First-principles data

melt-quenched amorphous N$_{18.18}$O$_{45.45}$Si$_{36.36}$, Si-site Cu (Cu$_{Si}$), mean over sites, Fermi level at the valence band's top, against fcc Cu and Si by r2SCAN (remark: the same calculation in HSE06 failed its lab check in oxides; a learned potential made the glass) => formation energy in charge state 0 8.68 eV, formation energy in charge state -1 9.15 eV, formation energy in charge state -2 11.17 eV
melt-quenched amorphous Al$_{40}$O$_{60}$, Al-site Li (Li$_{Al}$), mean over sites, Fermi level at the valence band's top, against bcc Li and fcc Al by r2SCAN (remark: the same calculation in HSE06 failed its lab check; a learned potential made the glass) => formation energy in charge state 0 6.51 eV, formation energy in charge state -1 7.15 eV, formation energy in charge state -2 8.00 eV
melt-quenched amorphous O$_{66.67}$Te$_{33.33}$, Te-site Zr (Zr$_{Te}$), mean over sites, Fermi level at the valence band's top, against ω-Zr and trigonal Te by r2SCAN (remark: the same calculation in HSE06 failed its lab check; a learned potential made the glass) => formation energy in charge state +1 -7.86 eV, formation energy in charge state 0 -7.59 eV, formation energy in charge state -1 -5.26 eV
amorphous HfAl2O5, C on Al's site, mean over sites, Fermi level at the valence band's top, against graphite and fcc Al by r2SCAN (remark: the same calculation in HSE06 failed its lab check; a learned potential made the glass) => formation energy in charge state +1 4.22 eV, formation energy in charge state 0 7.85 eV, formation energy in charge state -1 10.11 eV
InGaZnO4 glass, point defect Cl_O, site-averaged, E_F − E_VBM = 0, reservoirs: Cl2 molecules and O2 molecules by HSE06 (remark: this method failed its lab check; a learned potential made the glass) => formation energy in charge state +1 -0.44 eV
melt-quenched amorphous Hf$_{18.18}$N$_{18.18}$O$_{45.45}$Si$_{18.18}$, O-site Br (Br$_{O}$), mean over sites, Fermi level at the valence band's top, against solid Br2 and O2 molecules by r2SCAN (remark: the same calculation in HSE06 failed its lab check in oxides; a learned potential made the glass) => formation energy in charge state +1 2.65 eV, formation energy in charge state 0 5.20 eV, formation energy in charge state -1 7.89 eV
melt-quenched amorphous O$_{60}$Sr$_{20}$Ti$_{20}$, O-site S (S$_{O}$), mean over sites, Fermi level at the valence band's top, against orthorhombic S8 and O2 molecules by r2SCAN (remark: the same calculation in HSE06 failed its lab check; a learned potential made the glass) => formation energy in charge state +2 0.28 eV, formation energy in charge state +1 1.88 eV, formation energy in charge state 0 2.72 eV, formation energy in charge state -1 6.06 eV
rock-salt KF, Schottky pair by r2SCAN => formation energy at infinite separation (fully ionized defects) 2.48 eV
melt-quenched amorphous N$_{40}$O$_{20}$Si$_{40}$, Si-site Co (Co$_{Si}$), mean over sites, Fermi level at the valence band's top, against fcc Co and Si by r2SCAN (remark: the same calculation in HSE06 failed its lab check in oxides; a learned potential made the glass) => formation energy in charge state +1 5.44 eV, formation energy in charge state 0 5.23 eV, formation energy in charge state -1 5.88 eV, formation energy in charge state -2 7.86 eV
amorphous La2Hf2O7, interstitial H, mean over sites, Fermi level at the valence band's top, against H2 molecules by HSE06 (remark: this method failed its lab check; a learned potential made the glass) => formation energy in charge state +1 -3.17 eV, formation energy in charge state -1 4.05 eV
melt-quenched amorphous Na$_{22.22}$O$_{55.56}$Si$_{22.22}$, Si-site Sb (Sb$_{Si}$), mean over sites, Fermi level at the valence band's top, against rhombohedral Sb and Si by r2SCAN (remark: the same calculation in HSE06 failed its lab check; a learned potential made the glass) => formation energy in charge state +1 4.71 eV, formation energy in charge state 0 6.27 eV, formation energy in charge state -1 7.71 eV
melt-quenched amorphous O$_{66.67}$Si$_{33.33}$, O-site Cl (Cl$_{O}$), mean over sites, Fermi level at the valence band's top, against Cl2 molecules and O2 molecules by HSE06 (remark: this method failed its lab check; a learned potential made the glass; HSE06 spreads holes too much in silica; the carrier often lies away from the defect) => formation energy in charge state 0 5.47 eV
melt-quenched amorphous Ge$_{33.33}$O$_{66.67}$, Ge-site Cu (Cu$_{Ge}$), mean over sites, Fermi level at the valence band's top, against fcc Cu and Ge by r2SCAN (remark: the same calculation in HSE06 failed its lab check; a learned potential made the glass) => formation energy in charge state 0 6.10 eV, formation energy in charge state -1 7.40 eV, formation energy in charge state -2 10.48 eV
melt-quenched amorphous Ga$_{40}$O$_{60}$, Ga-site Ca (Ca$_{Ga}$), mean over sites, Fermi level at the valence band's top, against fcc Ca and α-Ga by r2SCAN (remark: the same calculation in HSE06 failed its lab check; a learned potential made the glass) => formation energy in charge state 0 0.05 eV, formation energy in charge state -1 0.41 eV
amorphous Zr2Al2O7, H on O's site, mean over sites, Fermi level at the valence band's top, against H2 molecules and O2 molecules by HSE06 (remark: this method failed its lab check; a learned potential made the glass; the carrier often lies away from the defect) => formation energy in charge state 0 5.51 eV, formation energy in charge state -1 10.08 eV
melt-quenched amorphous O$_{66.67}$Ti$_{33.33}$, Ti-site Au (Au$_{Ti}$), mean over sites, Fermi level at the valence band's top, against fcc Au and ω-Ti by r2SCAN (remark: the same calculation in HSE06 failed its lab check; a learned potential made the glass) => formation energy in charge state 0 11.03 eV, formation energy in charge state -1 11.62 eV, formation energy in charge state -2 13.78 eV, formation energy in charge state -3 15.39 eV
melt-quenched amorphous Hf$_{33.33}$O$_{66.67}$, Hf-site Na (Na$_{Hf}$), mean over sites, Fermi level at the valence band's top, against bcc Na and hcp Hf by r2SCAN (remark: the same calculation in HSE06 failed its lab check; a learned potential made the glass) => formation energy in charge state -1 10.63 eV, formation energy in charge state -2 11.81 eV, formation energy in charge state -3 12.46 eV
melt-quenched amorphous O$_{71.43}$Ta$_{28.57}$, Ta-site Sn (Sn$_{Ta}$), mean over sites, Fermi level at the valence band's top, against grey Sn and bcc Ta by r2SCAN (remark: the same calculation in HSE06 failed its lab check; a learned potential made the glass) => formation energy in charge state 0 6.82 eV, formation energy in charge state -1 7.24 eV, formation energy in charge state -2 11.10 eV, formation energy in charge state -3 13.55 eV